DFT results

1. LiRhIn₂ (space group Fm-3m): LDA cell volume (Z = 4) 257.6 Å³, volume per atom 16.10 Å³